Computed values

1. Pd12Ga3Sb in P4/mmm: r²SCAN bare Drude plasma energy 3.33 eV, lowest unscreened intraband plasma energy over electric-field directions 2.80 eV, −Re(ε)/Im(ε) at a wavelength of 633 nm 0.19, opaque-surface solar absorptance α_sol 37 %, daylight transmittance of a 10 nm film 15 %, width of the photon-energy range with hyperbolic dispersion 0.00 eV
2. Fe2PtCu in I4/mmm: r²SCAN bare Drude plasma energy 6.52 eV, lowest unscreened intraband plasma energy over electric-field directions 6.45 eV, −Re(ε)/Im(ε) at a wavelength of 633 nm 0.43, opaque-surface solar absorptance α_sol 33 %, daylight transmittance of a 10 nm film 25 %, width of the photon-energy range with hyperbolic dispersion 0.00 eV
3. BaNi2Si in Pmmn: r²SCAN bare Drude plasma energy 3.63 eV, lowest unscreened intraband plasma energy over electric-field directions 1.45 eV, lowest-energy plasmon 11.28 eV, −Re(ε)/Im(ε) at a wavelength of 633 nm 0.08, opaque-surface solar absorptance α_sol 46 %, daylight transmittance of a 10 nm film 32 %
4. Fe5NiSi2 in P-4m2: r²SCAN bare Drude plasma energy 5.62 eV, lowest unscreened intraband plasma energy over electric-field directions 5.45 eV, lowest-energy plasmon 19.98 eV, −Re(ε)/Im(ε) at a wavelength of 633 nm 0.05, opaque-surface solar absorptance α_sol 41 %, daylight transmittance of a 10 nm film 23 %
5. PdSiP in C2/m: r²SCAN bare Drude plasma energy 1.97 eV, lowest unscreened intraband plasma energy over electric-field directions 1.41 eV, lowest-energy plasmon 18.94 eV, opaque-surface solar absorptance α_sol 59 %, daylight transmittance of a 10 nm film 31 %, width of the photon-energy range with hyperbolic dispersion 0.11 eV
6. La3Pt2Zn9 in Immm: r²SCAN bare Drude plasma energy 3.64 eV, lowest unscreened intraband plasma energy over electric-field directions 2.84 eV, lowest-energy plasmon 12.86 eV, −Re(ε)/Im(ε) at a wavelength of 633 nm 0.38, opaque-surface solar absorptance α_sol 35 %, daylight transmittance of a 10 nm film 26 %
7. NdRhGe in Pnma: r²SCAN bare Drude plasma energy 2.61 eV, lowest unscreened intraband plasma energy over electric-field directions 2.38 eV, lowest-energy plasmon 15.69 eV, opaque-surface solar absorptance α_sol 49 %, daylight transmittance of a 10 nm film 26 %, width of the photon-energy range with hyperbolic dispersion 0.00 eV
8. CaRhGa3 in I4mm: r²SCAN bare Drude plasma energy 5.74 eV, lowest unscreened intraband plasma energy over electric-field directions 5.30 eV, lowest-energy plasmon 14.02 eV, −Re(ε)/Im(ε) at a wavelength of 633 nm 1.0, opaque-surface solar absorptance α_sol 30 %, daylight transmittance of a 10 nm film 32 %
9. Ru4Ir5 in I4/mmm: r²SCAN bare Drude plasma energy 8.00 eV, lowest unscreened intraband plasma energy over electric-field directions 7.76 eV, −Re(ε)/Im(ε) at a wavelength of 633 nm 0.57, opaque-surface solar absorptance α_sol 21 %, daylight transmittance of a 10 nm film 8 %, width of the photon-energy range with hyperbolic dispersion 0.00 eV
10. SrMgAg in Pnma: r²SCAN bare Drude plasma energy 3.96 eV, lowest unscreened intraband plasma energy over electric-field directions 3.38 eV, lowest-energy plasmon 8.88 eV, −Re(ε)/Im(ε) at a wavelength of 633 nm 1.3, opaque-surface solar absorptance α_sol 26 %, daylight transmittance of a 10 nm film 39 %
11. Mg2Pt4Cu2B in I4/mmm: r²SCAN bare Drude plasma energy 5.12 eV, lowest unscreened intraband plasma energy over electric-field directions 4.91 eV, lowest-energy plasmon 15.56 eV, opaque-surface solar absorptance α_sol 39 %, daylight transmittance of a 10 nm film 24 %, width of the photon-energy range with hyperbolic dispersion 0.00 eV
12. HoRuB4 in Pbam: r²SCAN bare Drude plasma energy 2.82 eV, lowest unscreened intraband plasma energy over electric-field directions 2.60 eV, lowest-energy plasmon 21.27 eV, opaque-surface solar absorptance α_sol 54 %, daylight transmittance of a 10 nm film 28 %, width of the photon-energy range with hyperbolic dispersion 0.00 eV
13. AlSnS2 in R-3m: r²SCAN bare Drude plasma energy 4.49 eV, lowest unscreened intraband plasma energy over electric-field directions 2.98 eV, lowest-energy plasmon 17.97 eV, opaque-surface solar absorptance α_sol 54 %, width of the photon-energy range with hyperbolic dispersion 0.40 eV
14. W5Ge3 in I4/mcm: r²SCAN bare Drude plasma energy 3.34 eV, lowest-energy plasmon 23.45 eV, opaque-surface solar absorptance α_sol 39 %, daylight transmittance of a 10 nm film 21 %, width of the photon-energy range with hyperbolic dispersion 0.00 eV, ⟨ε2^inter⟩ (800–2500 nm) 56
15. La2Pd4Cu3 in Cmce: r²SCAN bare Drude plasma energy 2.98 eV, lowest unscreened intraband plasma energy over electric-field directions 2.93 eV, lowest-energy plasmon 9.57 eV, opaque-surface solar absorptance α_sol 45 %, daylight transmittance of a 10 nm film 24 %, width of the photon-energy range with hyperbolic dispersion 0.00 eV
16. LaSnOSe2 in P4/nmm: r2SCAN+rVV10 bare Drude plasma energy 3.57 eV, lowest unscreened intraband plasma energy over electric-field directions 0.22 eV, lowest-energy plasmon 15.14 eV, interband absorption edge 0.81 eV, opaque-surface solar absorptance α_sol 65 %, daylight transmittance of a 10 nm film 62 %
17. AgAu2Zn2 in P4/mbm: r²SCAN bare Drude plasma energy 7.14 eV, lowest unscreened intraband plasma energy over electric-field directions 6.67 eV, lowest-energy plasmon 10.28 eV, −Re(ε)/Im(ε) at a wavelength of 633 nm 0.87, opaque-surface solar absorptance α_sol 24 %, daylight transmittance of a 10 nm film 22 %
18. A15 V3Pt in Pm-3n: r²SCAN bare Drude plasma energy 2.73 eV, lowest-energy plasmon 11.21 eV, −Re(ε)/Im(ε) at a wavelength of 633 nm 0.26, opaque-surface solar absorptance α_sol 34 %, daylight transmittance of a 10 nm film 12 %, ⟨ε2^inter⟩ (800–2500 nm) 62
19. La2Pt4Zn3Ge in P-4m2: r²SCAN bare Drude plasma energy 4.16 eV, lowest unscreened intraband plasma energy over electric-field directions 2.55 eV, lowest-energy plasmon 12.07 eV, −Re(ε)/Im(ε) at a wavelength of 633 nm 0.19, opaque-surface solar absorptance α_sol 41 %, daylight transmittance of a 10 nm film 29 %
20. Sc2RuGa2 in C2/m: r²SCAN bare Drude plasma energy 2.91 eV, lowest unscreened intraband plasma energy over electric-field directions 1.47 eV, lowest-energy plasmon 15.12 eV, −Re(ε)/Im(ε) at a wavelength of 633 nm 0.00, opaque-surface solar absorptance α_sol 44 %, daylight transmittance of a 10 nm film 26 %
21. Pt6In2H in Fm-3m: r²SCAN bare Drude plasma energy 3.74 eV, lowest-energy plasmon 19.78 eV, −Re(ε)/Im(ε) at a wavelength of 633 nm 0.11, opaque-surface solar absorptance α_sol 39 %, daylight transmittance of a 10 nm film 13 %, ⟨ε2^inter⟩ (800–2500 nm) 23
22. Pd2RhTe2 in Ibam: r²SCAN bare Drude plasma energy 3.63 eV, lowest unscreened intraband plasma energy over electric-field directions 3.26 eV, lowest-energy plasmon 17.81 eV, −Re(ε)/Im(ε) at a wavelength of 633 nm 0.01, opaque-surface solar absorptance α_sol 42 %, daylight transmittance of a 10 nm film 22 %
23. BiScSe2 in R-3m: r2SCAN+rVV10 bare Drude plasma energy 4.09 eV, lowest unscreened intraband plasma energy over electric-field directions 0.72 eV, lowest-energy plasmon 1.37 eV, interband absorption edge 1.22 eV, width of the transparency window above the plasmon 0.00 eV, opaque-surface solar absorptance α_sol 53 %
24. Zr8Sb in I4/mmm: r²SCAN bare Drude plasma energy 2.98 eV, lowest-energy plasmon 16.57 eV, −Re(ε)/Im(ε) at a wavelength of 633 nm 0.20, opaque-surface solar absorptance α_sol 37 %, daylight transmittance of a 10 nm film 22 %, width of the photon-energy range with hyperbolic dispersion 0.00 eV
25. Sr2Pd2Sn3 in C2/m: r²SCAN bare Drude plasma energy 3.86 eV, lowest unscreened intraband plasma energy over electric-field directions 3.67 eV, lowest-energy plasmon 11.90 eV, −Re(ε)/Im(ε) at a wavelength of 633 nm 0.12, opaque-surface solar absorptance α_sol 43 %, daylight transmittance of a 10 nm film 28 %
26. NiRhZn2 in P4/mmm: r²SCAN bare Drude plasma energy 5.31 eV, lowest unscreened intraband plasma energy over electric-field directions 5.20 eV, lowest-energy plasmon 13.49 eV, −Re(ε)/Im(ε) at a wavelength of 633 nm 0.21, opaque-surface solar absorptance α_sol 39 %, daylight transmittance of a 10 nm film 25 %
27. Mg4Ag15Sn in P4/mmm: r²SCAN bare Drude plasma energy 7.24 eV, lowest unscreened intraband plasma energy over electric-field directions 6.78 eV, lowest-energy plasmon 7.48 eV, −Re(ε)/Im(ε) at a wavelength of 633 nm 3.8, opaque-surface solar absorptance α_sol 16 %, daylight transmittance of a 10 nm film 49 %
28. CaScNi2Al4 in Amm2: r²SCAN bare Drude plasma energy 4.06 eV, lowest unscreened intraband plasma energy over electric-field directions 3.48 eV, lowest-energy plasmon 14.57 eV, opaque-surface solar absorptance α_sol 42 %, daylight transmittance of a 10 nm film 25 %, width of the photon-energy range with hyperbolic dispersion 0.00 eV
29. NiCu2Zn5 in I4/mmm: r²SCAN bare Drude plasma energy 8.01 eV, lowest unscreened intraband plasma energy over electric-field directions 7.61 eV, lowest-energy plasmon 13.02 eV, −Re(ε)/Im(ε) at a wavelength of 633 nm 0.22, opaque-surface solar absorptance α_sol 26 %, daylight transmittance of a 10 nm film 24 %
30. ThCr2Si2-type SrCo2P2: r²SCAN bare Drude plasma energy 4.40 eV, lowest unscreened intraband plasma energy over electric-field directions 2.90 eV, lowest-energy plasmon 16.56 eV, opaque-surface solar absorptance α_sol 49 %, daylight transmittance of a 10 nm film 40 %, width of the photon-energy range with hyperbolic dispersion 0.00 eV
31. MgAgAl2 in Cmcm: r²SCAN bare Drude plasma energy 6.34 eV, lowest unscreened intraband plasma energy over electric-field directions 5.34 eV, lowest-energy plasmon 12.81 eV, −Re(ε)/Im(ε) at a wavelength of 633 nm 0.20, opaque-surface solar absorptance α_sol 31 %, daylight transmittance of a 10 nm film 13 %
32. Ca2Ag2Al in Immm: r²SCAN bare Drude plasma energy 4.41 eV, lowest unscreened intraband plasma energy over electric-field directions 2.96 eV, lowest-energy plasmon 3.48 eV, width of the transparency window above the plasmon 0.00 eV, −Re(ε)/Im(ε) at a wavelength of 633 nm 1.3, opaque-surface solar absorptance α_sol 26 %